compound & space group & theory & result \\
\hline
O₄SiSn & C2/m, No. 12 & DFT-PBEsol & volume of the conventional unit cell 478.2 Å³; number of atoms in the cell 48 \\
α-cristobalite SiO2 & P43212 & BKS (force field) & volume of the conventional unit cell 158.2 Å³; number of atoms in the cell 12 \\
BGa₂N₃ & R3, No. 146 & PET-MAD-S 1.6 (machine-learned potential) & volume of the conventional unit cell (hexagonal axes, Z = 6) 336.5 Å³ \\
Ni2AlIn & Pmma & DFT (r2SCAN) & volume of the conventional unit cell 370.2 Å³; number of formula units Z 6 \\
Ag₈Cd₄Se₈Si₃Te₈Ti & C2, No. 5 & r2SCAN+rVV10 & volume of the conventional unit cell 1801 Å³; number of formula units Z 2; volume per atom 28.14 Å³ \\
MgY3Ga2 & P4/mmm & MS-B86bl & volume of the conventional unit cell 146.4 Å³; number of atoms in the cell 6 \\
K2InF5 & P4/mmm & PET-MAD-S 1.6 (machine-learned potential) & volume of the conventional unit cell (Z = 1) 154.8 Å³ \\
CoLa₂N₃ & Immm, No. 71 & hybrid DFT (HSE06) & volume of the conventional unit cell (12 atoms) 175.7 Å³ \\
BaCs₂HfS₄ & P3̄m1, No. 164 & RPBE & volume of the conventional unit cell 260.2 Å³; number of formula units Z 1 \\
CuHfN₂ & I4₁/amd, No. 141 & PET-MAD-S 1.6 (machine-learned potential) & volume of the conventional unit cell 180.0 Å³; number of formula units Z 4 \\
AgBBe₃Se₅ & P1, No. 1 & HSEsol & volume of the conventional unit cell 175.1 Å³; number of atoms in the cell 10 \\
Zr3N4 & Pnma & DFT (r2SCAN) & volume of the conventional unit cell 330.7 Å³; number of formula units Z 4; volume per atom 11.81 Å³ \\